First-principles data

Sr2BiAlS5 in Cmc2_1 was studied in r2SCAN meta-GGA, where its strongest Raman line equals 289 cm-1, its strongest Raman line percent of area equals 22, its strongest Raman line efficiency equals 880 ×10⁻⁹ per cm per sr, its total Raman efficiency equals 4000 ×10⁻⁹ per cm per sr and its mean electronic permittivity equals 5.86.
Within r2SCAN meta-GGA, TaPd3 in Pmmn is found to have an elastic Debye temperature of 319.3 K.
Within r2SCAN meta-GGA, Hf2Cr4Al3C3 in C2/c is found to have an elastic constant (C46) of 1.5 GPa.
Within r2SCAN+rVV10, Bi2SbTe5 in R3m is found to have a density of 7.15 g/cm³, an energy above competing phases of 19 meV/atom, a cohesive energy of 2.74 eV/atom and a states at Fermi level of 0.22 per eV per atom.
La2RhAu3Ga4 in P-4m2 was studied in r2SCAN meta-GGA, where its volume equals 20.3 Å³ per atom.
Within HSE06 hybrid DFT, a (100) slab of EuFCl in P4/nmm (8.0 Å slab) is found to have a magnetic moment of 2.33 μB per atom.
Within HSE06+D3, a sheet of Hf2ZrTiSe8 in P2 (layer count 2) is found to have a cleavage energy of 0.27 J/m².
Within r2SCAN meta-GGA, Ce3CuSiS7 in P6_3 is found to have an elastic constant (C11) of 118 GPa, an elastic constant (C12) of 38.4 GPa, an elastic constant (C13) of 46.0 GPa, an elastic constant (C33) of 102 GPa and an elastic constant (C44) of 36.0 GPa.